## tetragonal InCeOSe2 (No. 129)
DFT-r2SCAN results
electrons per atom (filled shells, Ce 5d): 1.3
band centre from the Fermi level (filled shells, Ce 5d): -4.26 eV
electrons per atom (filled shells, Ce 4f): 1.1
band centre from the Fermi level (filled shells, Ce 4f): -0.91 eV
electrons per atom (filled shells, In 5s): 1.1
band centre from the Fermi level (filled shells, In 5s): -6.16 eV